Computed values

formula & symmetry & method & result \\
\hline
hexagonal Pd2Ge & P-62m & r2SCAN & volume of the conventional unit cell 135.3 Å³; number of formula units Z 3 \\
CeOHI & R-3m & r2SCAN+D3(BJ) & volume of the unit cell (hexagonal axes, 24 atoms) 444.6 Å³ \\
Ba$_{3}$LaFe$_{4}$O$_{12}$ & R$\bar{3}$ & r2SCAN & unit cell volume (hexagonal axes, 60 atoms) 732.6 Å³; volume per atom 12.21 Å³ \\
LiMgF$_{3}$ & Cmcm & PET-MAD-S 1.6 (machine-learned potential) & cell volume 194.1 Å³; number of formula units Z 4 \\
BaAu$_{2}$Ga$_{2}$ & I4/mmm & HSE12s & unit-cell volume 235.7 Å³; number of formula units Z 2; volume per atom 23.57 Å³ \\
Ta$_{3}$Cr$_{2}$ & I4/mmm & PET-OMat-S (machine-learned potential) & unit-cell volume (10 atoms) 155.4 Å³ \\
PbSn & F222 & PBEsol & cell volume (Z = 20) 1164 Å³ \\
LiMn2Zn & F-43m & r2SCAN & cell volume (Z = 4) 228.0 Å³ \\
ZrTiN & Pmmn & r2SCAN & cell volume 86.70 Å³; number of atoms in the cell 6 \\
YZn$_{3}$P$_{3}$ & P6$_{3}$/mmc & r2SCAN & unit cell volume (Z = 2) 270.5 Å³; volume per atom 19.32 Å³ \\
MgZr$_{3}$Co$_{8}$ & R3m & r2SCAN & unit cell volume (hexagonal axes, 36 atoms) 493.2 Å³; volume per atom 13.70 Å³ \\
NbVO$_{5}$ & P4/nmm & MS1 & cell volume 192.6 Å³; number of atoms in the cell 14; volume per atom 13.76 Å³ \\
La$_{6}$InSn$_{2}$ & P$\bar{6}$2m & PET-OMat-S (machine-learned potential) & volume of the conventional unit cell 305.7 Å³; number of atoms in the cell 9 \\
InGa$_{3}$N$_{4}$ & R3m & GFN1-xTB (tight binding) & volume of the conventional unit cell (hexagonal axes, 24 atoms) 333.0 Å³ \\
Ti6Ni7Ga16 & Fm-3m & r2SCAN & unit cell volume 1625 Å³; number of atoms in the cell 116; volume per atom 14.01 Å³ \\
TlMnGeO$_{4}$ & Pnma & PBE+U & unit-cell volume (28 atoms) 405.7 Å³ \\
B1 AlAs & - & r2SCAN & conventional cell volume (Z = 4) 145.5 Å³ \\
Mg$_{2}$ScNbO$_{6}$ & R3 & r2SCAN & conventional cell volume (hexagonal axes, 30 atoms) 328.2 Å³ \\
Ca$_{2}$BN$_{2}$ & I4/mmm & r2SCAN & volume of the conventional unit cell 137.5 Å³; number of atoms in the cell 10 \\
MnSc$_{2}$O$_{4}$(OH) & P1 & r2SCAN+rVV10 & cell volume 191.7 Å³; number of formula units Z 2 \\
In$_{2}$Al$_{2}$N$_{3}$As & C2 & PBEsol & unit cell volume (16 atoms) 242.0 Å³ \\
ZnZr$_{3}$O & Pm$\bar{3}$m & MACE-MPA-0 (machine-learned potential) & volume of the conventional unit cell (Z = 1) 85.44 Å³ \\
Al$_{5}$Sb$_{3}$As$_{2}$ & Cm & MACE-MPA-0 (machine-learned potential) & cell volume V 540.3 Å³; number of atoms in the cell 20; volume per atom 27.02 Å³ \\
Cu$_{4}$TiTe$_{4}$ & P$\bar{4}$3m & r2SCAN+rVV10 & volume of the conventional unit cell 211.0 Å³; number of formula units Z 1 \\